Computed values

r2SCAN meta-GGA run on Mn4Ni4BiSb3 (No. 215) finished: frequency of the lowest Γ-point optical mode (negative values denote imaginary frequencies) = 93.17 cm⁻¹
EAM (force field) run on gamma TiAl, +3.6% shear strain between [001] and [110] finished: frequency of the lowest Γ-point optical mode (negative values denote imaginary frequencies) = 264.0 cm⁻¹
PET-OMat-S (machine-learned potential) run on CaBi (P63/mmc) finished: frequency of the lowest Γ-point optical mode (negative values denote imaginary frequencies) = 59.18 cm⁻¹
GFN1-xTB (tight binding) run on In4Al2P5As (No. 156) finished: frequency of the lowest Γ-point optical mode (negative values denote imaginary frequencies) = 25.88 cm⁻¹
GGA-PBEsol run on RbZnInBr6 (No. 149) finished: frequency of the lowest Γ-point optical mode (negative values denote imaginary frequencies) = 42.69 cm⁻¹, one-third of the trace of the high-frequency dielectric tensor = 3.394, n_avg (long-wavelength limit, mean over directions) = 1.842, birefringence (ne − no) = -0.211
HSE06 hybrid DFT run on Cu2ZrP2 (No. 164) finished: frequency of the lowest Γ-point optical mode (negative values denote imaginary frequencies) = 111.1 cm⁻¹
GGA-PBEsol run on NbGa (No. 63), -1.5% biaxial strain in the (010) plane, other dimensions held finished: frequency of the lowest Γ-point optical mode (negative values denote imaginary frequencies) = 96.83 cm⁻¹
MACE-MPA-0 (machine-learned potential) run on CuCdAlS3 (No. 8) finished: frequency of the lowest Γ-point optical mode (negative values denote imaginary frequencies) = 58.10 cm⁻¹
r2SCAN meta-GGA run on YRu2P2 (No. 139), +1.12% shear strain between [100] and [001] finished: frequency of the lowest Γ-point optical mode (negative values denote imaginary frequencies) = 96.39 cm⁻¹
r2SCAN meta-GGA run on V4WOs (No. 65) finished: frequency of the lowest Γ-point optical mode (negative values denote imaginary frequencies) = 159.0 cm⁻¹
vdW-DF2 run on Sr3SnO4 (Amm2) finished: frequency of the lowest Γ-point optical mode (negative values denote imaginary frequencies) = -200.1 cm⁻¹
rVV10 run on VN2S6 (No. 146), +2.25% biaxial strain in the (0001) plane, other dimensions held finished: frequency of the lowest Γ-point optical mode (negative values denote imaginary frequencies) = 111.2 cm⁻¹
GGA-PBEsol run on KInS (P21/m) finished: frequency of the lowest Γ-point optical mode (negative values denote imaginary frequencies) = 52.88 cm⁻¹
HSE06 hybrid DFT run on Cd3In3P3Se2S (Cm), at 1.5 GPa finished: frequency of the lowest Γ-point optical mode (negative values denote imaginary frequencies) = 45.18 cm⁻¹
GGA-PBEsol run on Sc3C (No. 193) finished: frequency of the lowest Γ-point optical mode (negative values denote imaginary frequencies) = 148.0 cm⁻¹, ρab (phonon-limited, 300 K) = 96.69 micro-ohm cm, c-axis resistivity due to electron-phonon scattering at 300 K = 39.64 micro-ohm cm, electron-phonon coupling parameter = 0.389, electron mean free path λ (300 K) = 2.195 nm
MACE-MPA-0 (machine-learned potential) run on Sc2Rh4Au2B (I4/mmm) finished: frequency of the lowest Γ-point optical mode (negative values denote imaginary frequencies) = 58.51 cm⁻¹
PET-OMAD-S (machine-learned potential) run on SrBr2 (Fm-3m), on the lattice of BaBr2 finished: frequency of the lowest Γ-point optical mode (negative values denote imaginary frequencies) = 66.16 cm⁻¹
HSE06 hybrid DFT run on La2NiZn (No. 38), +3% biaxial strain in the (001) plane finished: frequency of the lowest Γ-point optical mode (negative values denote imaginary frequencies) = 25.11 cm⁻¹
HSE06 hybrid DFT run on V5Ru (Cmmm) finished: frequency of the lowest Γ-point optical mode (negative values denote imaginary frequencies) = 196.7 cm⁻¹
GGA-PBEsol run on BiTeF (No. 186), +2% biaxial strain in the (0001) plane, other dimensions held finished: frequency of the lowest Γ-point optical mode (negative values denote imaginary frequencies) = 11.46 cm⁻¹, one-third of the trace of the high-frequency dielectric tensor = 9.324, n_avg (long-wavelength limit, mean over directions) = 3.054
HSE12 run on VWIrAu (No. 47) finished: frequency of the lowest Γ-point optical mode (negative values denote imaginary frequencies) = 70.82 cm⁻¹
r2SCAN meta-GGA run on Cu3NiAl8 (No. 221), on the lattice of NiPt3Al8 finished: frequency of the lowest Γ-point optical mode (negative values denote imaginary frequencies) = 151.8 cm⁻¹
r2SCAN meta-GGA run on MgNiO2 (No. 141) (remark: not the ground state) finished: frequency of the lowest Γ-point optical mode (negative values denote imaginary frequencies) = 198.3 cm⁻¹
HISS run on CdZn2Ga (No. 123) finished: frequency of the lowest Γ-point optical mode (negative values denote imaginary frequencies) = 47.76 cm⁻¹
r2SCAN meta-GGA run on MoPt2Au (No. 123) finished: frequency of the lowest Γ-point optical mode (negative values denote imaginary frequencies) = 60.32 cm⁻¹
GGA-PBEsol run on Ag4Al (No. 71), at 10 GPa finished: frequency of the lowest Γ-point optical mode (negative values denote imaginary frequencies) = 73.48 cm⁻¹
r2SCAN meta-GGA run on Nb2RuCu (No. 123) finished: frequency of the lowest Γ-point optical mode (negative values denote imaginary frequencies) = 135.2 cm⁻¹
GGA-PBEsol run on FePtNi (No. 107) finished: frequency of the lowest Γ-point optical mode (negative values denote imaginary frequencies) = 133.9 cm⁻¹
PET-OMat-S (machine-learned potential) run on Li2Sr2PSb (P-6m2) finished: frequency of the lowest Γ-point optical mode (negative values denote imaginary frequencies) = 81.28 cm⁻¹
r2SCAN meta-GGA run on CaMg3Se4 (No. 8), -3.6% uniaxial strain along [010], other dimensions held finished: frequency of the lowest Γ-point optical mode (negative values denote imaginary frequencies) = 29.38 cm⁻¹, one-third of the trace of the high-frequency dielectric tensor = 4.168, n_avg (long-wavelength limit, mean over directions) = 2.042
GGA-PBEsol run on PdNi2AgSn2 (Cmmm) finished: frequency of the lowest Γ-point optical mode (negative values denote imaginary frequencies) = 30.60 cm⁻¹
r2SCAN meta-GGA run on Cu2InAlTe4 (I-42m) finished: frequency of the lowest Γ-point optical mode (negative values denote imaginary frequencies) = 52.60 cm⁻¹, isotropic average of the lattice thermal conductivity tensor at 300 K = 8.258 W/(m·K), lattice thermal conductivity perpendicular to the c axis at 300 K = 8.728 W/(m·K), κL,c(300 K) = 7.316 W/(m·K), Tr(κL)/3 at 300 K with zero isotopic mass variance = 8.390 W/(m·K)